Task: estimate the DFT-PBEsol result for Al₃Cd₂O₈Sc in R3̄m.
Answer: unit-cell volume (hexagonal axes, Z = 3) 465.3 Å³

Q: What does DFT-r2SCAN give for La2O2Te in I4/mmm?
A: The unit cell volume is 224.0 Å³, the number of formula units Z is 2 and the volume per atom is 22.40 Å³.

Q: What does SevenNet-l3i5 (machine-learned potential) give for Ru2Ga3 in I4/mmm?
A: The volume of the conventional unit cell is 143.0 Å³, the number of atoms in the cell is 10 and the volume per atom is 14.30 Å³.

Task: estimate the DFT-PBEsol result for HfNi₆Zr₃ in Cm.
Answer: cell volume 296.2 Å³ and number of formula units Z 2

Q: What does BEEF-vdW give for CaCdCu₄O₆ in Pmm2?
A: The unit cell volume is 154.5 Å³ and the number of atoms in the cell is 12.

Q: What does DFT-r2SCAN give for Ga₃Hf₂O₃Zr₄ in P1?
A: The conventional cell volume is 188.3 Å³ and the number of atoms in the cell is 12.

Q: What does DFT-r2SCAN give for Hf3Hg2C2 in R-3m?
A: The volume of the unit cell (hexagonal axes) is 347.1 Å³ and the number of formula units Z is 3.

Q: What does DFT-HSE06 give for GeO₈Rb₂Se₂ in R3̄m?
A: The volume of the unit cell (hexagonal axes, Z = 3) is 615.0 Å³.

Task: estimate the DFT-r2SCAN result for CoMn₃Ti₂ in R3̄m.
Answer: unit cell volume (hexagonal axes, 18 atoms) 254.5 Å³

Q: What does DFT-PBEsol give for NiZn₄Zr₅ in P4/mmm?
A: The conventional cell volume is 174.0 Å³ and the number of atoms in the cell is 10.

Q: What does DFT-r2SCAN give for Ba₃Cl₂O₅W in Cmcm?
A: The unit-cell volume (44 atoms) is 926.6 Å³.

Q: What does MS-PBEl give for η-N₂Ti₃?
A: The volume of the unit cell (hexagonal axes, 15 atoms) is 168.9 Å³.